Calculated properties

triclinic O₆Sr₂TaTi [P1̄]; r²SCAN+U; energy above the hull (EAH): 0.0 meV per atom; mass density: 6.52 g/cm^3; E_form (SOC): -3.405 eV atom⁻¹
trigonal AlB₂Na₃O₆ [P3̄m1]; r2SCAN; energy above the hull (EAH): 52 meV per atom; cohesive energy Ec: 5.53 eV atom⁻¹; mass density: 2.80 g/cm^3